{"compound": "PrNiZn", "space_group": "P-62m", "method": "r2SCAN meta-GGA", "remark": "4f moments left out", "net magnetic moment [μB per formula unit]": 0.00}
{"compound": "AlO2H", "space_group": "P63/mmc", "method": "r2SCAN meta-GGA", "net magnetic moment [μB per formula unit]": 0.00}
{"compound": "Ca2Zr7O16", "space_group": "P1", "method": "r2SCAN meta-GGA", "net magnetic moment [μB per formula unit]": 0.00}
{"compound": "EuPtAl2Ga", "space_group": "Fmm2", "method": "PBEsol+U", "remark": "another spin order may be lower", "net magnetic moment [μB per formula unit]": 7.03}
{"compound": "Sr2Mn2O5", "space_group": "Pbam", "method": "r2SCAN+U", "net magnetic moment [μB per formula unit]": 0.00}
{"compound": "Au3Co2NiO6", "space_group": "C2/m", "method": "HSE06 hybrid DFT", "remark": "not the ground state", "net magnetic moment [μB per formula unit]": 1.00}
{"compound": "ScTcAl", "space_group": "Imma", "method": "r2SCAN meta-GGA", "net magnetic moment [μB per formula unit]": 0.00}
{"compound": "KHgAs", "space_group": "P6_3/mmc", "method": "GGA-PBE", "net magnetic moment [μB per formula unit]": 0.00}
{"compound": "Mn2Al5", "space_group": "P6_3/mmc", "method": "r2SCAN meta-GGA", "net magnetic moment [μB per formula unit]": 0.00}
{"compound": "V6FeRu5", "space_group": "Immm", "method": "r2SCAN meta-GGA", "net magnetic moment [μB per formula unit]": 0.90}
{"compound": "CuWO3", "space_group": "R-3c", "method": "r2SCAN meta-GGA", "net magnetic moment [μB per formula unit]": 0.00}
{"compound": "Ti5B2Se", "space_group": "I4/mcm", "method": "r2SCAN meta-GGA", "net magnetic moment [μB per formula unit]": 0.00}
{"compound": "Pt6B", "space_group": "C2/c", "method": "r2SCAN meta-GGA", "net magnetic moment [μB per formula unit]": 0.00}
{"compound": "Gd3Si2O8Br", "space_group": "Ima2", "method": "r2SCAN meta-GGA", "net magnetic moment [μB per formula unit]": 0.00}
{"compound": "TlAgTe2", "space_group": "P-4m2", "method": "r2SCAN meta-GGA", "net magnetic moment [μB per formula unit]": 0.00}
{"compound": "NaAlCrF6", "space_group": "Imma", "method": "r2SCAN+U", "net magnetic moment [μB per formula unit]": 4.00}
{"compound": "NbFe4Pd", "space_group": "F-43m", "method": "OFR2", "net magnetic moment [μB per formula unit]": 7.07}
{"compound": "CoNiSbI", "space_group": "P3m1", "method": "rSCAN", "remark": "another spin order may be lower", "net magnetic moment [μB per formula unit]": 2.26}
{"compound": "Na2FeO3", "space_group": "Cmc21", "method": "GGA-PBEsol", "net magnetic moment [μB per formula unit]": 0.00}
{"compound": "Rh2PtCoAl4", "space_group": "R-3m", "method": "r2SCAN+SOC", "net magnetic moment [μB per formula unit]": 1.62}
{"compound": "KIr3B2", "space_group": "P-3c1", "method": "r2SCAN+rVV10", "net magnetic moment [μB per formula unit]": 0.00}
{"compound": "FeTi2Si2", "space_group": "P4/mbm", "method": "rev-vdW-DF2", "remark": "other calculations of this phase find no net moment", "net magnetic moment [μB per formula unit]": 1.46}
{"compound": "Ag2CrO2", "space_group": "P-3m1", "method": "r2SCAN+U", "net magnetic moment [μB per formula unit]": 2.83}
{"compound": "Ni4AgCu", "space_group": "Amm2", "method": "GGA-PBEsol", "remark": "another spin order may be lower", "net magnetic moment [μB per formula unit]": 1.8}
{"compound": "MgZn2N2", "space_group": "P-3m1", "method": "GGA-PBEsol", "net magnetic moment [μB per formula unit]": 0.00}
{"compound": "CaCu5-type GdFe5", "space_group": "P6/mmm", "method": "r2SCAN meta-GGA", "net magnetic moment [μB per formula unit]": 5.08}
{"compound": "K3TiCl6", "space_group": "R-3", "method": "HSE06 hybrid DFT", "remark": "another spin order may be lower", "net magnetic moment [μB per formula unit]": 1.0}
{"compound": "MnAu2Zn", "space_group": "Fm-3m", "method": "r2SCAN meta-GGA", "net magnetic moment [μB per formula unit]": 4.30}
{"compound": "MgTi4C2S", "space_group": "P63/mmc", "method": "r2SCAN meta-GGA", "net magnetic moment [μB per formula unit]": 0.00}
{"compound": "triple perovskite Ba3CoTa2O9", "method": "r2SCAN+U", "net magnetic moment [μB per formula unit]": 0.00}
{"compound": "CaW4Ru45Os6", "space_group": "P3m1", "method": "r2SCAN meta-GGA", "net magnetic moment [μB per formula unit]": 0.00}
{"compound": "Cr2RhAu5", "space_group": "I4/mmm", "method": "r2SCAN meta-GGA", "remark": "another spin order may be lower", "net magnetic moment [μB per formula unit]": 8.33}